Simulation summary

r²SCAN run on YMg4Cu2 (Cmmm) finished: EFG V_zz (Y) = 3.88 ×10²¹ V/m², Y quadrupolar asymmetry parameter η_Q = 0.08, EFG V_zz (Cu) = -1.97 ×10²¹ V/m², Cu quadrupolar asymmetry parameter η_Q = 0.02, magnitude of e²qQ/h at the Cu site = 10.5 MHz, highest NQR transition frequency for Cu = 5.23 MHz
r²SCAN run on YMg3Rh (P21/m) finished: plasma energy ħω_p = 3.74 eV, r.m.s. Fermi speed = 5.27 ×10⁵ m/s, bulk resistivity × electron mean free path = 19.7 ×10⁻¹⁶ Ω m², min. plasma freq. = 3.46 eV, ħω_p (max) = 3.98 eV, ρ × λ (best axis) = 18.1 ×10⁻¹⁶ Ω m²
GGA-PBEsol run on Zr6FeGa2 (P-62m), neutral Ga vacancy defect, supercell of 27 atoms finished: DOS near E_F (about ±0.4 eV) = 1.112 states/eV per atom
HSE run on Na2ZnGeSe4 (I-4) finished: calculated smallest valence-to-conduction band separation at the same k-point = 2.64 eV, calculated band gap in the presence of spin-orbit coupling = 2.60 eV